Computed values

Compound & Symmetry & Case & Method & Remark & Top optical phonon [cm⁻¹] \\
\hline
RbKTl2In4Te4 & C2/m & on the lattice of RbKTl2Au4Te4 & r2SCAN meta-GGA & without LO-TO splitting & 158 \\